Crystal	Space group	System	Functional	Result
GaAlN2	R3m	+0.5% uniaxial strain along [1-100]	GGA-PBE	energy relative to the unstrained cell 0.252 meV/atom; uniaxial stress, positive in tension 1.441 GPa
hexagonal WC	P-6m2	-2.4% uniaxial strain along [0001]	MACE-MPA-0 (machine-learned potential)	energy relative to the unstrained cell 14.12 meV/atom; uniaxial stress, positive in tension -18.18 GPa
antifluorite disodium selenide	-	+1.5% uniaxial deformation along [001]	PET-OMAD-S (machine-learned potential)	energy relative to the unstrained cell 0.636 meV/atom; uniaxial stress, positive in tension 0.525 GPa
Ti5Al2C3 MAX phase	-	+1% uniaxial deformation along [0001]	PET-MAD-S 1.6 (machine-learned potential)	energy relative to the unstrained cell 1.064 meV/atom; uniaxial stress, positive in tension 2.598 GPa
rock-salt indium monoarsenide	Fm-3m, #225	+1.6% uniaxial deformation along [110], cell otherwise fixed	GFN1-xTB (tight binding)	energy relative to the unstrained cell 2.220 meV/atom; uniaxial stress, positive in tension 2.208 GPa
Al1 H1 Si1 Sr1	P3m1, #156	(0001) in-plane biaxial strain of -2.25%	PET-OMat-S (machine-learned potential)	energy relative to the unstrained cell 9.842 meV/atom; mean in-plane stress, positive in tension -3.802 GPa
Ge1 S1 Se1	P3m1, #156	-1.5% uniaxial deformation along [0001], cell otherwise fixed	r2SCAN+D3(BJ)	energy relative to the unstrained cell 0.702 meV/atom; uniaxial stress, positive in tension -0.544 GPa
ruthenia	P42/mnm, #136	(001) in-plane biaxial strain of +1%	GFN1-xTB (tight binding)	energy relative to the unstrained cell 2.303 meV/atom; mean in-plane stress, positive in tension 2.807 GPa